First-principles data

Calculations on thorium titanate (C2/c) (at 300 kelvin) with DFT (r2SCAN) yield a median free path (heat carriers) of 38 nm, a median speed (heat carriers) of 2.8 km/s and a median lifetime (heat carriers) of 12 ps.

With r²SCAN+rVV10, we obtain for β-rhenium tetrachloride (at 300 kelvin) a median free path (heat carriers) of 16 nm, a median speed (heat carriers) of 1.5 km/s and a median lifetime (heat carriers) of 10 ps.

Calculations on SrMg3(P2O7)2 (P21/c) (at 300 K) with DFT (r2SCAN) yield a median free path (heat carriers) of 34 nm, a median speed (heat carriers) of 3.7 km/s and a median lifetime (heat carriers) of 8.0 ps.

Calculations on Zn2VO4 (C2/m) (at 300 K) with r²SCAN+U yield a median free path (heat carriers) of 4.5 nm, a median speed (heat carriers) of 3.0 km/s and a median lifetime (heat carriers) of 1.6 ps.

With r²SCAN+U, we obtain for YCrTeO6 (P-31c) (at 300 kelvin) a median free path (heat carriers) of 52 nm, a median speed (heat carriers) of 3.3 km/s and a median lifetime (heat carriers) of 15 ps.

With r²SCAN+rVV10, we obtain for CaGeSe2 (Pmn21) (at 300 kelvin) a median free path (heat carriers) of 3.6 nm, a median speed (heat carriers) of 2.0 km/s and a median lifetime (heat carriers) of 1.9 ps.

Calculations on FePtSbO6 (P-31c) (at 600 kelvin) with r²SCAN+U yield a median free path (heat carriers) of 20 nm, a median speed (heat carriers) of 3.0 km/s and a median lifetime (heat carriers) of 6.0 ps.

With r²SCAN+rVV10, we obtain for zinc-blende aluminum antimonide (at 600 kelvin) a median free path (heat carriers) of 140 nm, a median speed (heat carriers) of 2.6 km/s and a median lifetime (heat carriers) of 44 ps.